When monoclinic SrCaSc2P2O2 (No. 6) is calculated with SG4 (remark: doubtful: the cell and its end members may not have kept one structure), the ΔE_mix vs. Pmc21 SrScPO and Pmc21 CaScPO is 34.66 meV/atom.